First-principles data

* pilsenite (Bi4Te3) (space group R-3m): r2SCAN+rVV10 dω/dP of the highest-frequency phonon 1.7 cm-1/GPa, Gruneisen parameter of the highest phonon mode 0.40, lowest mode Grüneisen constant from 50 cm-1 upwards -0.1, bulk modulus B 35 GPa
* IrSiS (space group P21/c): DFT-r2SCAN Fröhlich effective mass for holes 0.47 mₑ, electron effective mass in the Fröhlich model 1.5 mₑ
* La5Pb3S (space group P63/mcm): DFT-r2SCAN logarithmic derivative of the magnetic moment with respect to volume 0.19, bulk modulus (K) 54.2 GPa
* CaCo2B2 (space group I4/mmm): DFT-r2SCAN elastic tensor component C11 310 GPa, elastic tensor component C12 73.6 GPa, elastic tensor component C13 39.1 GPa, elastic tensor component C33 151 GPa, elastic tensor component C44 55.5 GPa, elastic tensor component C66 143 GPa
* Cd3MnTe4 (space group Pmm2): r2SCAN+rVV10, for one domain at 0 K magnitude of the longitudinal piezoelectric coefficient d_33 along c 0.3 pC/N
* PtSeTe on Mo0.5W0.5Se2: r2SCAN+rVV10 with HSE06 band edges (remark: this method failed a lab check: barrier for holes) band offset VBM(Mo0.5W0.5Se2) − VBM(PtSeTe) -0.539 eV
* BaMg2GaSi (space group I4mm): DFT-r2SCAN density of states at the Fermi energy 0.30 per eV per atom
* K2NaFeO3 (space group Cmme): r2SCAN+U principal component of the electric field gradient at the sodium site -1.15 ×10²¹ V/m², η of the EFG at Na 0.32, magnitude of e²qQ/h at the Na site 2.90 MHz, highest Na NQR frequency 1.48 MHz, principal component of the electric field gradient at the iron site -5.40 ×10²¹ V/m², η of the EFG at Fe 0.28
* ThHTeI (space group R3m): r2SCAN+rVV10 vibrational free energy F_vib at T = 50 K 54 meV atom⁻¹, vibrational free energy F_vib at T = 100 K 49 meV atom⁻¹, vibrational free energy F_vib at T = 200 K 26 meV atom⁻¹, vibrational free energy F_vib at T = 298 K -5 meV atom⁻¹, vibrational free energy F_vib at T = 600 K -138 meV atom⁻¹, vibrational free energy F_vib at T = 1000 K -370 meV atom⁻¹
* Mg2In3Sn3 (space group Pmmm): DFT-r2SCAN lightness in the CIE L*a*b* color space 93, CIELAB red-green coordinate a* -1, b* -1, C* value in CIELAB color space 1
* Na2ZnSiS2Se2 (space group Fmm2), (010) in-plane biaxial strain of +2.4%, no out-of-plane cell relaxation: DFT-r2SCAN lowest zone-center optical phonon frequency (negative if imaginary) 68.34 cm⁻¹, average high-frequency dielectric constant 4.269, isotropically averaged refractive index n(λ → ∞) 2.066
* CsSbPoO6 (space group Imma): DFT-r2SCAN magnitude of e²qQ/h at the Sb site 83.4 MHz, highest Sb NQR frequency 24.9 MHz, principal component of the electric field gradient at the polonium site -13.6 ×10²¹ V/m², η of the EFG at Po 0.93
* rhombohedral boron carbide, at a temperature of 300 K: DFT-r2SCAN κ_lat 170 W/m·K, k_L (no isotope scattering) 200 W/m·K, κ_lat (grain size 100 nm) 48 W/m·K, lattice thermal diffusivity α_L 74 mm²/s, C_V per unit volume 2.33 MJ/(m³ K), anharmonic linewidth/frequency (heat-capacity-weighted, %) 0.13; vs observed: thermal conductivity = 27.2 W/(m K) (293 K)
* Ti4TaIr (space group C2/m): DFT-r2SCAN elastic tensor component C46 0.6 GPa
* ScGa(BO3)2 (space group R-3), (10-11) surface, ending in half a plane of Ga over O: DFT-r2SCAN specific surface energy 1.39 J/m^2
* Pbcn AlTaO4(010) with a Cmcm YSi(010) overlayer, coincidence cell 2: r2SCAN+rVV10 (remark: this method failed a lab check: work of separation) W_sep 1.73 J/m^2
* Sr2MgZnP2F2 (space group P-4m2), 1/1 superlattice: DFT-r2SCAN strong-absorption edge at α = 10 × 10⁴ cm⁻¹ 3.353 eV, R at 589 nm 22.45 %, refractive index at 589 nm 2.801, extinction coefficient k at 589 nm 0.020, refractive index at 193 nm 1.167, extinction coefficient k at 193 nm 2.160
* LaGaTeO6 (space group P-31c), at a temperature of 300 K: DFT-r2SCAN frequency ω at which the normalized cumulative κ_L reaches 50% 64 cm⁻¹, frequency ω at which the normalized cumulative κ_L reaches 90% 189 cm⁻¹
* Ca2ScPuN4 (space group P2/m): DFT-r2SCAN formation energy from the elements -1.53 eV atom⁻¹
* Ti3Ni2In3 (space group P-62m): DFT-r2SCAN magnitude of e²qQ/h at the Ni site 4.73 MHz, highest Ni NQR frequency 2.37 MHz, principal component of the electric field gradient at the indium site -9.06 ×10²¹ V/m², η of the EFG at In 0.41, magnitude of e²qQ/h at the In site 169 MHz, highest In NQR frequency 27.8 MHz
* Cs6Au2I3Cl (space group C2/m): r2SCAN+rVV10 volume 49.9 Å³ per atom
* NiMn2Te6 (space group P-31m): r2SCAN with spin–orbit coupling spin magnetisation 0.34 T
* BaSrAgAu (space group F-43m): DFT-r2SCAN formation energy from the elements -0.48 eV atom⁻¹
* La6Cu5Au (space group Immm): DFT-r2SCAN calculated band gap E_g 0.00 eV